## Sr₂Cu₂Ga intermetallic [P3̄m1]
PBEsol with the coupling to phonons results
γ: 8.77 mJ/(mol K²)

## Zr₂Nb₃Mo intermetallic [R3̄m]
PBEsol with the coupling to phonons results
γ: 41.07 mJ/(mol K²)

## beryllium antimonide BeSb₂ [P3̄m1]
PBEsol with the coupling to phonons results
γ: 1.74 mJ/(mol K²)

## LiPt₂Ga intermetallic [I4/mmm]
PBEsol with the coupling to phonons results
γ: 2.32 mJ/(mol K²)

## Ti₂NH₂ [P3̄m1]
PBEsol with the coupling to phonons results
γ: 6.04 mJ/(mol K²)

## YZn5 [P6/mmm]
PBEsol with the coupling to phonons results
γ: 6.38 mJ/(mol K²)

## ScHf3BN3 [Pm-3m]
PBEsol with the coupling to phonons results
γ: 3.74 mJ/(mol K²)

## SrZn₂ intermetallic [P6/mmm]
PBEsol with the coupling to phonons results
γ: 7.97 mJ/(mol K²)

## Li₂RhIn intermetallic [F4̄3m]
PBEsol with the coupling to phonons results
γ: 4.11 mJ/(mol K²)

## magnesium ruthenium silicide MgRu₂Si [Fm3̄m]
PBEsol with the coupling to phonons results
γ: 10.84 mJ/(mol K²)

## strontium gallium aluminum silicide Sr₂GaAlSi₂ [Pmm2]
PBEsol with the coupling to phonons results
γ: 11.62 mJ/(mol K²)

## Sr2Mg [I4/mmm]
PBEsol with the coupling to phonons results
γ: 7.28 mJ/(mol K²)